Computed values

formula & symmetry & method & remark & result \\
\hline
monoclinic Hf2CsTe3Se & P2_1/m & LDA & - & unit cell volume (Z = 2) 466.3 Å³ \\
monoclinic Ge3C5 & Cm & LDA & - & unit cell volume (Z = 2) 197.1 Å³ \\
trigonal yttrium indium nitride YIn3N4 & P3m1 & r2SCAN & - & unit cell volume (80 atoms) 1232 Å³; volume per atom 15.40 Å³ \\
rhombohedral Ga6InP2Sb5 & R3m & PBE+D3 & - & unit cell volume (hexagonal axes) 1172 Å³; number of atoms in the cell 42; volume per atom 27.91 Å³ \\
LaSnTaO6 & P321 & PBEsol & - & unit cell volume 364.5 Å³; number of formula units Z 3 \\
Ta2WRu & Fm-3m & mBEEF & - & unit cell volume (16 atoms) 252.1 Å³ \\
cubic copper vanadium sulfide CuV2S4 & F-43m & r2SCAN & - & unit cell volume (Z = 8) 954.2 Å³ \\
tetragonal barium strontium calcium telluride BaSrCa2Te8 & P422 & HSE06 & - & unit cell volume 409.0 Å³; number of formula units Z 1 \\
tetragonal Rh2NiAl3 intermetallic & P4/mmm & PBEsol & - & unit cell volume (Z = 1) 76.16 Å³; volume per atom 12.69 Å³ \\
tetragonal sodium lanthanum hafnium oxide NaLaHf2O6 & I-42m & PBEsol & - & unit cell volume 261.3 Å³; number of formula units Z 2 \\
tetragonal hafnium zirconium titanium nitride Hf3Zr3TiN7 & I4mm & PET-OMAD-S (machine-learned potential) & - & unit cell volume (Z = 2) 316.4 Å³ \\
CaBe(PO4)(OH) & P21/c & r2SCAN & - & unit cell volume (Z = 4) 360.4 Å³ \\
monoclinic Hf2Y4As5P & Cm & PET-OMat-S (machine-learned potential) & - & unit cell volume 539.8 Å³; number of formula units Z 2 \\
cubic LiNiGa2 intermetallic & Fm-3m & r2SCAN+rVV10 & - & unit cell volume 197.0 Å³; number of formula units Z 4 \\
AgMnSe2 & R3m & PET-OMat-S (machine-learned potential) & not the ground state & unit cell volume (hexagonal axes, 12 atoms) 265.3 Å³; volume per atom 22.11 Å³ \\
hexagonal LaHg2 intermetallic & P6/mmm & LDA & - & unit cell volume 74.02 Å³; number of formula units Z 1 \\
monoclinic zirconium niobium titanium silicide ZrNbTi2Si4 & Pm & r2SCAN & - & unit cell volume 125.2 Å³; number of atoms in the cell 8; volume per atom 15.66 Å³ \\
cubic Mg2Ge & - & optB86b-vdW & - & unit cell volume 259.2 Å³; number of atoms in the cell 12 \\
cubic Zn6NAsBi2 & Fm-3m & r2SCAN & - & unit cell volume 757.3 Å³; number of atoms in the cell 40 \\
triclinic C15H14Br2N2O3 & P-1 & r2SCAN+rVV10 & - & unit cell volume 761.0 Å³; number of atoms in the cell 72 \\
orthorhombic PaFe intermetallic & Cmcm & r2SCAN & - & unit cell volume 142.8 Å³; number of formula units Z 4 \\
tetragonal actinium gallium silicide AcGaSi & I4_1md & r2SCAN & - & unit cell volume (12 atoms) 296.2 Å³ \\
trigonal potassium chromium sulfide KCrS2 & P-3m1 & r2SCAN & - & unit cell volume (Z = 1) 82.27 Å³ \\
monoclinic ordered In0.25Al0.125Ga0.625P0.75Sb0.25 & Pm & PET-OMAD-S (machine-learned potential) & - & unit cell volume (16 atoms) 375.6 Å³; volume per atom 23.47 Å³ \\